{"formula": "CdGaCrF5", "sg": "Pmmm", "case": "transition: Néel", "xc": "r2SCAN+U fit to orders, mean field", "MFA antiferromagnetic transition temperature T_N by energy-mapping analysis [K]": 111}